First-principles data

Task: estimate the HSE06 result for In_(Ge,Si) at the NiSi0.5Ge0.5(10-1)/Si0.5Ge0.5(111) interface (impurity sheet density 1.88×10¹⁴ cm⁻²) (remark: an idealized interface; the same calculation in r2SCAN failed its lab check).
Answer: energy relative to the main interface site (in place of Si, in the interior of Si0.5Ge0.5) 1.48 eV, energy relative to the main interface site (in place of Ge, in the third atomic layer of Si0.5Ge0.5) 1.18 eV, energy relative to the main interface site (in place of Si, in the first atomic layer of NiSi0.5Ge0.5) 0.00 eV and energy relative to the main interface site (in place of Ge, in the interior of NiSi0.5Ge0.5) 0.70 eV

Task: estimate the r2SCAN result for Mg replacing Al, Ga or In at the interface of In0.5Al0.5As grown on (001) In0.5Ga0.5As (impurity sheet density 1.44×10¹⁴ cm⁻²).
Answer: energy relative to the main interface site (in place of Al, in the first atomic layer of In0.5Al0.5As) 0.05 eV, energy relative to the main interface site (in place of In, in the interior of In0.5Al0.5As) 0.19 eV and energy relative to the main interface site (in place of Al, in the interior of In0.5Al0.5As) 0.11 eV

Task: estimate the r2SCAN result for the Ge/Si(111) heterostructure with an interfacial Ge or Si atom replaced by Te (impurity sheet density 1.95×10¹⁴ cm⁻²).
Answer: energy relative to the main interface site (in place of Si, in the interior of Si) 0.00 eV, energy relative to the main interface site (in place of Si, in the sixth atomic layer of Si) 0.00 eV, energy relative to the main interface site (in place of Si, in the third atomic layer of Si) 0.01 eV, energy relative to the main interface site (in place of Si, in the second atomic layer of Si) 0.00 eV, energy relative to the main interface site (in place of Si, in the first atomic layer of Si) 0.05 eV and energy relative to the main interface site (in place of Ge, in the first atomic layer of Ge) 0.23 eV

Q: What does HSE06 give for interstitial Cl at the TiC(111)/4H-SiC(0001) interface (impurity sheet density 3.05×10¹⁴ cm⁻²) (remark: a lone dopant may differ; an idealized interface; the same calculation in r2SCAN failed its lab check on Si and Ge)?
A: The energy relative to the main interface site (as an interstitial, in the interior of 4H-SiC) is 5.75 eV, the energy relative to the main interface site (as an interstitial, in the interface) is 0.00 eV and the energy relative to the main interface site (as an interstitial, in the interior of TiC) is 0.83 eV.